formula & symmetry & case & functional & volume [Å³ per atom] \\
\hline
Zn$_3$Au$_2$Ag & #65 & - & r2SCAN meta-GGA & 15.6 \\
ScBr2I & C2/m & -1.2% biaxial strain in the (001) plane & HSE06+D3 & 34.2 \\
NbCs$_2$O$_3$F & #107 & - & DFT (PBEsol) & 18.1 \\
CsRb2CrCl6 & P21/c & - & r²SCAN+U+rVV10 & 31.3 \\
VClBr3 & Pmn21 & - & r²SCAN+D3(BJ) & 32.6 \\
SrZnGe & P63/mmc & - & r2SCAN meta-GGA & 24.6 \\
GaAl$_2$WHf$_2$ & #12 & - & HSE06 hybrid DFT & 17.3 \\
Al$_4$V$_5$ & #139 & - & r2SCAN meta-GGA & 14.1 \\
WTaN$_2$ & #187 & -1.2% (0001) biaxial strain & r2SCAN meta-GGA & 10.3 \\
K3NaAg2P2 & Pm & - & r²SCAN+rVV10 & 26.1 \\
AlIr$_4$Ta$_3$ & #123 & - & MACE-MPA-0 (machine-learned potential) & 15.5 \\
SrS$_3$O$_9$ & #4 & - & r2SCAN meta-GGA & 14.7 \\
Gd$_5$As$_2$O$_{10}$Cl & #12 & - & r2SCAN meta-GGA & 15.0 \\
Sb2SSe2 & C2/m & - & vdW-DF2 & 29.7 \\
SnZn$_2$Te$_2$Se$_2$ & #3 & at p = 2 GPa & r2SCAN meta-GGA & 27.6 \\
YTeSe$_2$O & #129 & - & MACE-MPA-0 (machine-learned potential) & 23.0 \\